Calculated properties

Within DFT (PBEsol), Y3BiO4S2 (Amm2) is found to have a unit-cell volume (20 atoms) of 330.6 Å³.

C10H15N3O2 (P2/c) was studied in r2SCAN+rVV10, where its unit cell volume equals 496.2 Å³ and its number of formula units Z equals 2.

Within PET-MAD-S 1.6 (machine-learned potential), BaSiGe (I41md) is found to have a unit cell volume (12 atoms) of 322.9 Å³ and a volume per atom of 26.91 Å³.

Within HSE06 hybrid DFT, Ca2PdRh (Fm-3m) is found to have a cell volume V of 331.1 Å³ and a number of atoms in the cell of 16.

La2CoIr3Si4 (P-4m2) was studied in r2SCAN meta-GGA, where its unit cell volume equals 173.9 Å³ and its number of formula units Z equals 1.

Within GFN1-xTB (tight binding), ordered In0.5Al0.5P (P-4m2) is found to have a unit cell volume of 95.01 Å³ and a number of atoms in the cell of 4.

SnTiS4 (P2/m) was studied in PBE+D3(BJ), where its cell volume equals 122.8 Å³, its number of atoms in the cell equals 6 and its volume per atom equals 20.46 Å³.

dolomite CaMgC2O6 was studied in DFT (PBEsol), where its unit-cell volume (hexagonal axes) equals 318.7 Å³, its number of formula units Z equals 3 and its volume per atom equals 10.62 Å³.

Within N12, AgPbSeF (P4/nmm) is found to have a cell volume V (8 atoms) of 157.6 Å³ and a volume per atom of 19.70 Å³.

RuLiZn2 (Fm-3m) was studied in WC, where its unit cell volume (16 atoms) equals 208.8 Å³.

Ti4SiC2As (P-6m2) was studied in SevenNet-l3i5 (machine-learned potential), where its cell volume V (8 atoms) equals 105.1 Å³.

Rb4AgAuSb2 (C2/m) was studied in r2SCAN+rVV10, where its unit cell volume (Z = 2) equals 584.2 Å³.